formula, symmetry, functional, superconducting gap parameter Δ without local 4f moments [meV], pairing gap spread in the absence of 4f magnetic moments [%], λ_L (no 4f moments) [nm], superconducting coherence length without 4f magnetic moments [nm], Sommerfeld constant γ including the electron-phonon factor (1 + λ) [mJ/(K² mol of formula units)], D(E_F) including both spins [per eV per atom]
PtDySi, Pnma, r2SCAN, 0.17, 53, 58, 440, 4.4, 0.41